Calculated properties

compound, method, remark, valence offset (film less substrate) [eV], conduction offset (film less substrate) [eV]
ScAlO3(100) (Pnma)/HfO2(110) (Pca2_1) heterojunction, r²SCAN+rVV10 with HSE06 band edges, -, -0.96, -0.46
I-42m Zr3GeO8(101) on R-3m Ba3V2O8(01-12), r²SCAN+rVV10 with HSE06 band edges, -, 0.39, 0.76
Cmcm CaSO4(100) on Pmn21 Ag3PS4(100), r²SCAN+rVV10 with HSE06 band edges, -, -2.85, 3.07
NaMgAs(101) (P4/nmm)/Sm2O2Te(101) (I4/mmm) heterojunction, r²SCAN+rVV10 with HSE06 band edges, 4f levels left out, 0.120, -0.150
Ba2Bi2O5(100) (P2_1/c)/ZrO2(101) (P4_2/nmc) heterojunction, r²SCAN+rVV10 with HSE06 band edges, -, 1.50, -1.47
P63/mmc BN(0001) on R3m InGaZnO4(11-20), r²SCAN+rVV10 with HSE06 band edges, -, -0.0288, 2.50
Ar(110) (Fm-3m)/Zn2SnO4(100) (Imma) [spinel (110)] heterojunction, r²SCAN+rVV10 with HSE06 band edges, -, -4.11, 3.48
F-43m AlAs(110) on Pbam Ca2SnO4(101), r²SCAN+rVV10 with HSE06 band edges, -, 2.55, 0.0532
"I-42d AgInSe2(110) on Fm-3m K2S(111), fit 2", r²SCAN+rVV10 with HSE06 band edges, -, -0.379, -2.85
ZnFe2O4(100) (Fd-3m)/MgAl2O4(100) (Fd-3m) heterojunction, r²SCAN+rVV10 with HSE06 band edges, -, 1.41, -2.97
Fm-3m GeTe(110) on I-42d CuInS2(101), r²SCAN+rVV10 with HSE06 band edges, -, 0.75, -0.15
"BAs(110) (F-43m)/Ge(110) (Fd-3m) heterojunction, coincidence cell 2", r²SCAN+rVV10 with HSE06 band edges, -, -0.0618, 1.02
ThO2(111) (Fm-3m)/InSiTe3(0001) (P-31m) heterojunction, r²SCAN+rVV10 with HSE06 band edges, -, -1.04, 4.12
Fd-3m Si(100) on Pm-3m PbTiO3(100), r²SCAN+rVV10 with HSE06 band edges, -, 1.90, 0.31
SnO2(110) (P4_2/mnm)/BaF2(110) (Fm-3m) heterojunction, r²SCAN+rVV10 with HSE06 band edges, -, 2.50, -3.48
Pr2O2S(01-11) (P-3m1)/BaZnOS(010) (Cmcm) heterojunction, r²SCAN+rVV10 with HSE06 band edges, 4f levels left out, 0.08, 0.58